Computed values

## Bi5Ir2O12 [C2/m], gap: HSE06
Meep, on r²SCAN results
mask's best-focus shift between two pitches: 7.2 nm
dense L/S contrast of the mask: 99.4 %

## Y₆As₅ [C2/m, monoclinic], gap: HSE06
Meep, on PBEsol results
mask's best-focus shift between two pitches: 7.7 nm
dense L/S contrast of the mask: 93.9 %